Simulation summary

- H4CoO2Cl2 (space group C2/m): PBE+U (remark: other calculations of this phase find no net moment) magnetic moment 3.00 μB/formula unit
- Ga2AlAsTe3 (space group P222_1): r2SCAN magnetic moment 0.00 μB per formula unit
- Co5Al4Si (space group P4/mmm): r2SCAN total magnetic moment per formula unit 1.71 μB
- HgHfF6 (space group P-6): r²SCAN+rVV10 total spin moment 0.00 μB/formula unit